First-principles data

Mn-Pt-Zn compound MnPt₃Zn₄ in No. 139; r²SCAN; energy above the convex hull 72 meV atom⁻¹; atomization energy per atom 3.77 eV/atom; electronic density of states at the Fermi level N(EF) 0.34 per eV per atom; unrenormalized Sommerfeld coefficient γ0 6.40 mJ/(mol K²); calculated density 13.18 g/cm^3; formation energy with SOC -0.476 eV/atom
manganese aluminum silicide (MnAlSi) in No. 62; r²SCAN; constant-volume heat capacity (Cv, 50 K) 3.3 J/(mol K); constant-volume heat capacity (Cv, 100 K) 20.4 J/(mol K); constant-volume heat capacity (Cv, 200 K) 49.2 J/(mol K); constant-volume heat capacity (Cv, 298 K) 61.2 J/(mol K); constant-volume heat capacity (Cv, 600 K) 71.1 J/(mol K); constant-volume heat capacity (Cv, 1000 K) 73.5 J/(mol K)